Compound & Symmetry & Functional & Remark & ΔHf [eV/atom] \\
\hline
HfTaMoIr & F-43m & DFT-r2SCAN & - & -0.61 \\
La2Rh2Au & Cmmm & BLYP & doubtful: it includes the strain energy of another functional's geometry & -0.88 \\
AgCuO2 & C2/m & DFT-r2SCAN & - & -0.48 \\
RbAg2RhF6 & R-3 & DFT-r2SCAN & - & -1.81 \\